Task: estimate the SOGGA11 result for a neutral germanium monovacancy (VGe) in orthorhombic YRhGe (yttrium rhodium germanide) (space group Pnma, orthorhombic) (24-atom cell).
Answer: density of states within about 0.4 eV of the Fermi energy 0.570 states/eV per atom

Q: What does DFT-r2SCAN give for tetragonal La2IrPt3As4 (lanthanum iridium platinum arsenide) (space group P-4m2, tetragonal)?
A: The m(Ir) is 0.26 μB.